Computed values

LDA run on Heusler HfCu2Al finished: unit-cell volume (16 atoms) = 223.3 Å³
r²SCAN run on Fe5Sn (space group Cmmm) finished: unit-cell volume (12 atoms) = 159.5 Å³
HSE12s run on Co1 Pd1 Ti6 (space group Pm-3) finished: unit-cell volume = 121.4 Å³, number of formula units Z = 1
rVV10 run on Li2 Mg1 (space group Fd-3m) finished: unit-cell volume (Z = 8) = 467.0 Å³
r2SCAN+U run on Cr5 O16 P4 (space group P-1) finished: unit-cell volume = 299.0 Å³, number of formula units Z = 1
revPBE+D3 run on Bi3 Cs1 Se5 (space group Pnma) finished: unit-cell volume = 1144 Å³, number of atoms in the cell = 36
r²SCAN run on Ca10 F2 O24 P3 V3 (space group P-6) finished: unit-cell volume (Z = 1) = 546.4 Å³
GGA-PBE run on PbCl4 (space group R-3m) finished: unit-cell volume (hexagonal axes, 15 atoms) = 588.1 Å³
r²SCAN run on SiGe (space group P3m1) finished: unit-cell volume = 171.1 Å³, number of formula units Z = 4, volume per atom = 21.39 Å³
MACE-MPA-0 (machine-learned potential) run on Al5 Ti6 V1 (space group P2/m) finished: unit-cell volume (12 atoms) = 192.9 Å³
rev-vdW-DF2 run on Sb1 Sc5 Te5 (space group Cm) finished: unit-cell volume (22 atoms) = 588.3 Å³, volume per atom = 26.74 Å³
GGA-PBEsol run on Co1 Ge2 Ni2 Pt1 Si2 (space group Pm) finished: unit-cell volume = 105.2 Å³, number of atoms in the cell = 8
GGA-PBEsol run on Se1 Ti1 (space group Pnma) finished: unit-cell volume (Z = 4) = 134.7 Å³
r²SCAN run on Ge1 Ni2 Ti1 (space group Fm-3m) finished: unit-cell volume (Z = 4) = 197.9 Å³, volume per atom = 12.37 Å³
GGA-PBE run on Bi2 Cd2 O7 (space group C2/m) finished: unit-cell volume = 384.8 Å³, number of formula units Z = 2
r²SCAN run on Fe3P (space group I-4) finished: unit-cell volume (Z = 8) = 363.8 Å³